Calculated properties

## V6Rh5Pd [Pm, monoclinic]
r2SCAN results
total magnetic moment per formula unit: 0.21 μB

## FeCoPd2 [Cmmm, orthorhombic]
PW91 results
remark: another spin order may be lower
total magnetic moment per formula unit: 5.61 μB